Computed values

When GdNiIr4 [Cmmm] is calculated with r2SCAN, the net magnetization is 0.57 Bohr magnetons per atom.
We ran r2SCAN on WReO4 [P2/c] and found that its net magnetization is 0.00 Bohr magnetons per atom.
We ran r2SCAN on HfPdAu2 [No. 139] and found that its net magnetization is 0.00 Bohr magnetons per atom.
When SrLu2S4 [No. 62] is calculated with r2SCAN, the net magnetization is 0.00 Bohr magnetons per atom.
When LiWO3 [No. 161] is calculated with r2SCAN, the net magnetization is 0.00 Bohr magnetons per atom.
We ran PBE on Cs3Tl2Pb [No. 139] and found that its net magnetization is 0.00 Bohr magnetons per atom.
When Ba7O4I6 [Cm] is calculated with r2SCAN+rVV10, the net magnetization is 0.00 Bohr magnetons per atom.
When NaRhH3 [P63/mmc] is calculated with r2SCAN, the net magnetization is 0.00 Bohr magnetons per atom.
We ran r2SCAN on NaNi2O4 [No. 166] and found that its net magnetization is 0.00 Bohr magnetons per atom.
When NbCo3B2 [No. 191] is calculated with PBE, the net magnetization is 0.00 Bohr magnetons per atom.
When K4Au2O [No. 139] is calculated with r2SCAN, the net magnetization is 0.00 Bohr magnetons per atom.
We ran HSE06 on PbF2 [No. 225] and found that its net magnetization is 0.00 Bohr magnetons per atom.